| Crystal | Symmetry | Method | n-type zT_max at 900 K with κ_lat extrapolated from 300 K |
|---|---|---|---|
| thallium gallium oxide (TlGaO₂) | Ima2, #46 | derived from AMSET without the carriers' screening of phonons (r²SCAN's bands fitted to HSE06's, with spin-orbit coupling), and from the phonons' Boltzmann equation (r²SCAN) | 0.6798 |